First-principles data

crystal  symmetry  functional  remark  result  measured
Na3ErV2O8  P21/c  DFT (r2SCAN)  4f levels left out  energy above the ground-state hull 0.0 meV atom⁻¹; calculated density 4.09 g/cc  -
ordered K₀.₅NaLi₀.₅RhO₃  No. 12  DFT (r2SCAN)  -  energy above the ground-state hull 32 meV atom⁻¹; energy of cohesion 4.11 eV/atom; calculated density 4.83 g/cc  -
C₁₈H₂₀Br₂N₄O₆  No. 2  r2SCAN+rVV10  -  energy above the ground-state hull 223 meV atom⁻¹; energy of cohesion 4.82 eV/atom; calculated density 1.84 g/cc  -
C15H15ClO6  P21  r2SCAN+rVV10  -  energy above the ground-state hull 226 meV atom⁻¹; energy of cohesion 4.93 eV/atom; calculated density 1.51 g/cc  -
IrSbXeF₁₂  No. 9  r2SCAN+rVV10  -  energy above the ground-state hull 39 meV atom⁻¹; energy of cohesion 3.19 eV/atom; calculated density 4.83 g/cc; ΔHf (incl. SOC) -1.797 eV/atom  -
CaCu2F9  P321  DFT (r2SCAN)  -  energy above the ground-state hull 77 meV atom⁻¹; energy of cohesion 3.58 eV/atom; calculated density 3.74 g/cc  -
RaSrHfZrO6  P21/m  DFT (r2SCAN)  -  energy above the ground-state hull 21 meV atom⁻¹; energy of cohesion 6.80 eV/atom; calculated density 7.75 g/cc; ΔHf (incl. SOC) -3.563 eV/atom  -
SrCoSbO₅  No. 15  r2SCAN+U  -  energy above the ground-state hull 57 meV atom⁻¹; calculated density 5.39 g/cc; ΔHf (incl. SOC) -1.989 eV/atom  -
CuNiF4  P21/c  r2SCAN+U  -  energy above the ground-state hull 1 meV atom⁻¹; calculated density 4.91 g/cc  -
NaVO₂(IO₃)₂·H₂O  No. 4  r2SCAN+rVV10  -  energy above the ground-state hull 0.0 meV atom⁻¹; energy of cohesion 3.83 eV/atom; calculated density 4.11 g/cc; ΔHf (incl. SOC) -1.202 eV/atom  -
radium tin oxide Ra₂SnO₄  No. 139  DFT (r2SCAN)  -  energy above the ground-state hull 0.0 meV atom⁻¹; energy of cohesion 5.00 eV/atom; calculated density 8.63 g/cc; ΔHf (incl. SOC) -2.489 eV/atom  -
cesium arsenide Cs₄As₃  No. 63  r2SCAN+rVV10  -  energy above the ground-state hull 9 meV atom⁻¹; energy of cohesion 2.36 eV/atom; calculated density 4.49 g/cc  -
PtGa2I4Cl4  C2/m  r2SCAN+rVV10  -  energy above the ground-state hull 22 meV atom⁻¹; energy of cohesion 2.94 eV/atom; calculated density 4.54 g/cc; ΔHf (incl. SOC) -0.807 eV/atom  -
CuGa5S8  C2  DFT (r2SCAN)  -  energy above the ground-state hull 0.0 meV atom⁻¹; energy of cohesion 3.77 eV/atom; calculated density 3.84 g/cc  -
strontium zinc uranium sulfide Sr₂ZnUS₅  No. 36  DFT (r2SCAN)  -  energy above the ground-state hull 28 meV atom⁻¹; energy of cohesion 4.72 eV/atom; calculated density 4.88 g/cc  -
Ag₄BrCl₂F  No. 31  r2SCAN+rVV10  -  energy above the ground-state hull 55 meV atom⁻¹; energy of cohesion 2.89 eV/atom; calculated density 5.94 g/cc  -
cesium actinium plutonium sulfide Cs₃AcPu₂S₆  No. 12  r2SCAN+rVV10  -  energy above the ground-state hull 10 meV atom⁻¹; energy of cohesion 4.70 eV/atom; calculated density 5.71 g/cc  -
cyanochroite (K₂Cu(SO₄)₂·6H₂O)  -  r2SCAN+U  -  energy above the ground-state hull 0.0 meV atom⁻¹; calculated density 2.27 g/cc  density 2.224 g/cm³ (cyanochroite, synthetic, specific gravity)
Sn3PS4Cl3  R3  r2SCAN+rVV10  -  energy above the ground-state hull 89 meV atom⁻¹; energy of cohesion 3.42 eV/atom; calculated density 3.17 g/cc; ΔHf (incl. SOC) -0.668 eV/atom  -
C₁₈H₁₈ClFeN  No. 2  r2SCAN+rVV10  -  energy above the ground-state hull 211 meV atom⁻¹; energy of cohesion 4.93 eV/atom; calculated density 1.62 g/cc  -
VF3  P21/c  r2SCAN+U  -  energy above the ground-state hull 41 meV atom⁻¹; calculated density 3.60 g/cc  VF3 (R-3c): density 3.36 g/cm³ (292 K, pycnometer)
cesium lead plutonium selenide Cs₂PbPuSe₄  No. 10  r2SCAN+rVV10  -  energy above the ground-state hull 0.0 meV atom⁻¹; energy of cohesion 3.78 eV/atom; calculated density 6.31 g/cc; ΔHf (incl. SOC) -1.358 eV/atom  -
RbLiSiF6  P312  DFT (r2SCAN)  -  energy above the ground-state hull 17 meV atom⁻¹; energy of cohesion 4.75 eV/atom; calculated density 2.97 g/cc  -
silver chromium fluoride AgCrF₄  No. 65  r2SCAN+U  -  energy above the ground-state hull 62 meV atom⁻¹; calculated density 4.60 g/cc  -